formula  symmetry  method  remark  result
rhombohedral Sc6WO12  R-3, No. 148  DFT-HSE06  -  volume of the conventional unit cell (hexagonal axes, 57 atoms) 643.5 Å³
cubic Nb3Ru  Fm-3m, No. 225  WC  -  unit cell volume (16 atoms) 260.7 Å³
LaBiTc2O10  P1  r2SCANh  -  unit-cell volume 441.3 Å³; number of atoms in the cell 28
monoclinic TlMnNpSe3  P21/m, No. 11  r2SCAN+rVV10  -  unit cell volume (Z = 2) 351.7 Å³; volume per atom 29.31 Å³
hexagonal SmPdTl  P-62m, No. 189  DFT-PBEsol  -  unit cell volume (9 atoms) 200.1 Å³
Cu2CoSe3  Pc  r2SCAN+rVV10  -  volume of the unit cell (48 atoms) 816.5 Å³
tetragonal KNbO3  P4mm, No. 99  DFT-HSE06  -  volume of the conventional unit cell (5 atoms) 64.60 Å³
L12 Pt3Mn  Pm-3m, No. 221  MACE-MPA-0 (machine-learned potential)  -  volume of the conventional unit cell 60.66 Å³; number of formula units Z 1
cubic Sr2TiSnO6  Fm-3m, No. 225  MACE-MPA-0+D3(BJ) (machine-learned potential)  -  unit-cell volume (40 atoms) 509.7 Å³
orthorhombic Na2TeO4  Imma, No. 74  DFT-HSE06  -  unit-cell volume (28 atoms) 370.2 Å³; volume per atom 13.22 Å³
rhombohedral AlRhF6  R-3, No. 148  r2SCAN+SOC  -  volume of the conventional unit cell (hexagonal axes, Z = 3) 266.9 Å³
tetragonal Li3SbO4  I4/mmm, No. 139  DFT-HSE06  -  unit cell volume (Z = 2) 146.7 Å³
Au4SnSiSb2  Imma  HISS  -  unit-cell volume 685.0 Å³; number of atoms in the cell 32
monoclinic Pb4SSe3  C2/m, No. 12  DFT-PBEsol  doubtful: it relaxed to a cell whose proportions differ from the given one's by over 8%  conventional cell volume 442.2 Å³; number of atoms in the cell 16
AgTcCl6  Pc  r2SCAN+rVV10  -  volume of the unit cell (Z = 2) 367.4 Å³
tetragonal Ti5Zn  P4/mmm, No. 123  PET-OMAD-S (machine-learned potential)  doubtful: it relaxed to a cell whose proportions differ from the given one's by over 8%  unit-cell volume 96.21 Å³; number of atoms in the cell 6; volume per atom 16.04 Å³